zinc indium selenide (Zn₃In₂Se₆) (R3)
functional: r2SCAN+rVV10
net moment per formula unit: 0.00 μB

intermetallic Sc₃Rh₄Ga (R3̄m)
functional: r2SCAN
net magnetic moment: 0.00 μB per formula unit

intermetallic AgCo₄Ni₃ (P3m1)
functional: HSE06
remark: doubtful: the run may have ended in a false, metastable or unconverged electronic or spin state; another spin order may be lower
net magnetic moment per formula unit: 10.55 μB

niobium molybdenum vanadium oxide (NbMoV₂O₈) (Pmmm)
functional: PBE
remark: another spin order may be lower
net magnetic moment: 3.99 μB/formula unit

thulium rhenium oxide (Tm₅Re₂O₁₂) (C2/m)
functional: r2SCAN
remark: 4f moments left out; the magnetic order is undecided
total spin moment: 1.00 μB/formula unit

trifluorophosphine (I4̄3d)
functional: HSE06+D3
total spin moment: 0.00 μB per formula unit

potassium bismuth oxide (K₄Bi₂O₅) (P1̄)
functional: r2SCAN
magnetic moment per formula unit: 0.00 μB

Nd3Te4 (I-43d)
functional: HSE06+D3
remark: 4f moments left out
net magnetic moment per formula unit: 0.00 μB

intermetallic Co₃Ni (Pm3̄m)
functional: HSEsol
net moment per formula unit: 6.12 μB

LiMg₂AlTeSe₃ (R3̄m)
functional: r2SCAN+rVV10
total spin moment: 0.00 μB per formula unit

cerium orthophosphate (P2₁/c)
functional: r2SCAN+D4
magnetic moment per formula unit: 1.00 μB

manganese rhodium germanide (Mn₂Rh₃Ge) (P6₃/mmc)
functional: PBEsol
remark: not the ground state
magnetic moment: 8.51 μB per formula unit

iron(II) pyrophosphate (P2₁/c)
functional: r2SCAN+U
magnetic moment per formula unit: 0.00 μB

TmBiO3 (C2/c)
functional: HSE06
remark: 4f moments left out
magnetic moment: 0.00 μB per formula unit

lead mercury zinc sulfide (PbHg₇Zn₂₄S₃₂) (Cm)
functional: HSEsol
net magnetic moment: 0.00 μB/formula unit

gold tantalum vanadium oxide (AuTaV₂O₈) (C2/m)
functional: r2SCAN+U
magnetic moment per formula unit: 0.00 μB

manganese palladium boride (Mn₂PdB) (Cmcm)
functional: PBEsol
net magnetic moment per formula unit: 0.00 μB

ruthenium nickel germanide (RuNiGe) (P4/nmm)
functional: LDA
magnetic moment: 0.29 μB per formula unit

Be₁₅Tl₂Ge₁₅P₃₂ (P4̄)
functional: r2SCANh
total magnetic moment: 0.00 μB/formula unit

actinium ruthenium germanide (AcRu₂Ge₂) (I4/mmm)
functional: PBEsol
total spin moment: 0.00 μB/formula unit

BaBeSi₂O₆ (P2₁)
functional: r2SCAN
total spin moment: 0.00 μB/formula unit

intermetallic LiCeRu (Pnma)
functional: r2SCAN
net moment: 0.00 μB per formula unit

zirconium tantalum gallium boride (Zr₂Ta₂GaB₆) (P3m1)
functional: r2SCAN
magnetic moment: 0.00 μB per formula unit

intermetallic OsAl (Pm3̄m)
functional: r2SCAN
net moment: 0.00 μB per formula unit